With PBE0, we obtain for WHf7Sr16O32 in P2/m a mass density of 6.57 g/cc and a formation energy ΔE_cp relative to the most competing phases of 31 meV/atom.

With DFT (PBEsol), we obtain for PdHfBa2O6 in Fm-3m (remark: doubtful) an average high-frequency dielectric constant of 6.944, an average κ_L at 300 K of 7.611 W m⁻¹ K⁻¹, a κ_l,avg (300 K, no isotope scattering) of 7.666 W m⁻¹ K⁻¹ and a long-wavelength index of refraction (isotropic average) of 2.635.

With r2SCAN+rVV10, we obtain for IrRhBaSb2 in I-4m2 an interband ε_2 at 0.5 eV of 26, an interband ε_2 at 0.75 eV of 22, an interband ε_2 at 1 eV of 20, an interband ε_2 at 1.25 eV of 19, an interband ε_2 at 1.5 eV of 15 and an interband ε_2 at 2 eV of 14.

With DFT (r2SCAN), we obtain for Ga2In5Ag in Cmcm a CIELAB lightness of 95, an a* (CIELAB colour) of 0.00, a CIELAB yellow-blue coordinate b* of 0.00 and a C* value in CIELAB color space of 0.00.

Calculations on In2AgY2 in C2/m with DFT (r2SCAN) yield a DOS at E_F of 0.53 per eV per atom.

With hybrid DFT (HSE06), we obtain for BaLa2Fe in R3m (remark: without LO-TO splitting) a highest optical phonon frequency at Γ of 121 cm⁻¹.

With r2SCAN+rVV10, we obtain for amorphous Ge36Te32Se32 (remark: a learned potential made the glass) a ρ of 4.83 g/cc.

Calculations on CuMg2GaS4 in I-42m (at 600 K) with DFT (r2SCAN) yield a frequency at 50% cumulative lattice thermal conductivity of 41 cm⁻¹ and a frequency at 90% cumulative lattice thermal conductivity of 135 cm⁻¹.

Calculations on the MgLiCl2Br (001) surface in P21/m (9.0 Å thick) with DFT (r2SCAN) yield a surface energy γ of 0.3 J m-2.

Calculations on Pt4YLa2Ge3 in P-4m2 with DFT (r2SCAN) yield an atomic volume of 21 A^3/atom.

Calculations on RbK2TbV2O8 in P-3m1 with r2SCAN+rVV10 yield a mass density of 3.99 g/cc and a formation energy ΔE_cp relative to the most competing phases of 2 meV/atom.

Calculations on LaPtSi in I41md with DFT (r2SCAN) yield a V_zz(La) of 3.63 ×10²¹ V/m², an electric field gradient asymmetry η at the lanthanum nucleus of 0.63, a La quadrupolar coupling constant C_Q (absolute value) of 18.1 MHz, a highest La NQR frequency of 3.71 MHz and a V_zz(Si) of 1.16 ×10²¹ V/m².

With r2SCAN+rVV10, we obtain for C14H18N4O4S2 in P-1 an E_above_hull of 343 meV/atom, an E_coh of 4.55 eV per atom and a mass density of 1.46 g/cc.

Calculations on MnGa4CuSe8 in R3m ((0001) plane strained biaxially by +1.5%) with hybrid DFT (HSE06) yield an atomic volume of 22 A^3/atom.

Calculations on Mn2Y2Te5 in P63/mmc with r2SCAN+rVV10 yield a total magnetic moment per atom of 0.0 μ_B/atom.

Calculations on Sn2Au5Sb2 in C2/m with r2SCAN+rVV10 yield a CIELAB lightness of 83, an a* (CIELAB colour) of 0.00, a CIELAB yellow-blue coordinate b* of 1 and a C* value in CIELAB color space of 1.